Simulation summary

Task: estimate the DFT (r2SCAN) result for PdGa2 (space group Fm-3m).
Answer: net magnetic moment 0.00 μB per formula unit